Q: What does LAK give for CsKHgO2 (cesium potassium mercury oxide) in I4mm, #107?
A: The unit cell volume (10 atoms) is 258.7 Å³.

Task: estimate the PBEsol result for PbLa2TiO6 in R-3.
Answer: cell volume V (hexagonal axes, Z = 3) 441.9 Å³

Task: estimate the r2SCAN result for K5LiGe2O7 in P21/c, #14.
Answer: volume of the conventional unit cell (Z = 4) 981.6 Å³ and volume per atom 16.36 Å³

Q: What does PBEsol give for Bi2SnTe (bismuth tin telluride) in I-42d, #122?
A: The unit cell volume (16 atoms) is 654.4 Å³.

Q: What does PBEsol give for Y3Si2I in P-3m1, #164?
A: The volume of the unit cell is 157.1 Å³ and the number of formula units Z is 1.

Q: What does rSCAN give for GaAl2PAs2 in P3m1?
A: The volume of the unit cell is 132.4 Å³, the number of formula units Z is 1 and the volume per atom is 22.07 Å³.

Task: estimate the r2SCAN+SOC result for In2Ga2AlAs5 (indium gallium aluminum arsenide) in I-4m2, #119.
Answer: unit cell volume 498.8 Å³ and number of formula units Z 2

Task: estimate the r2SCAN result for CaCrO4 (calcium chromate) in I41/amd, #141.
Answer: unit cell volume (Z = 4) 326.9 Å³ and volume per atom 13.62 Å³